First-principles data

Formula; Symmetry; Theory; Result
Fe; Fm-3m; PBEsol; volume of the conventional unit cell (4 atoms) 39.67 Å³
N3WZr2; #12; SevenNet-0 (machine-learned potential); "unit-cell volume 139.0 Å³; number of formula units Z 2"
CN4Ta3V2; #156; rVV10; cell volume V (Z = 1) 104.3 Å³
SSeSn; #11; r²SCAN+D3(BJ); "unit-cell volume (6 atoms) 148.2 Å³; volume per atom 24.70 Å³"
N2TaTi; #166; MACE-MPA-0 (machine-learned potential); volume of the conventional unit cell (hexagonal axes, Z = 3) 121.2 Å³
ordered Rb0.5K0.5ZnP; #164; LDA; unit-cell volume (6 atoms) 140.3 Å³
Al2BIn3P6; #156; MACE-MPA-0 (machine-learned potential); "volume of the conventional unit cell 265.8 Å³; number of formula units Z 1"
LaPdYZn; #216; AM05; "volume of the conventional unit cell 363.9 Å³; number of atoms in the cell 16"
NaSbI4; P2/c; r²SCAN+rVV10; "unit cell volume 468.7 Å³; number of atoms in the cell 12"
Mo3B; Cmcm; r2SCAN; unit-cell volume (Z = 4) 210.4 Å³
Ag3NiPt3Sn; #38; r2SCAN; "unit cell volume 256.6 Å³; number of atoms in the cell 16; volume per atom 16.04 Å³"
InReZr2; #225; r2SCAN; "volume of the unit cell (16 atoms) 316.8 Å³; volume per atom 19.80 Å³"
Ca5MgSe6; #189; vdW-DF-cx; "cell volume V 366.0 Å³; number of atoms in the cell 12"
CuLaPdSn2; #129; MACE-MPA-0 (machine-learned potential); cell volume (10 atoms) 226.6 Å³
alpha-GeTe; #160; r2SCAN; "unit-cell volume (hexagonal axes) 167.2 Å³; number of atoms in the cell 6"
C4Ta4Zr; #87; N12; volume of the conventional unit cell (18 atoms) 219.4 Å³